Calculations on Ca2PI in R-3m with PET-OMat-S+D3(BJ) (machine-learned potential) yield a cell volume V (hexagonal axes, Z = 3) of 341.3 Å³.
With r²SCAN, we obtain for HfZrSe4 in R-3m a cell volume V (hexagonal axes, 18 atoms) of 400.5 Å³ and a volume per atom of 22.25 Å³.
Calculations on trigonal CMoN2Nb2 in P3m1, trigonal with LDA yield a cell volume V of 62.84 Å³ and a number of atoms in the cell of 6.
With r2SCAN+U, we obtain for rhombohedral GeNi3O6 in R-3, rhombohedral a cell volume V (hexagonal axes, 60 atoms) of 562.2 Å³.
With GGA-PBEsol, we obtain for CaMgTl2BrCl5 in P1 a cell volume V (Z = 1) of 266.2 Å³.
With GFN1-xTB (tight binding), we obtain for rock-salt TiN in Fm-3m a cell volume V (Z = 4) of 73.50 Å³ and a volume per atom of 9.187 Å³.
Calculations on Lu2Sn2O7 in Fd-3m with GGA-PBEsol yield a cell volume V of 1089 Å³ and a number of atoms in the cell of 88.
With r2SCAN+rVV10, we obtain for tetragonal AlGaTe4Zn in I-4, tetragonal a cell volume V of 423.1 Å³ and a number of atoms in the cell of 14.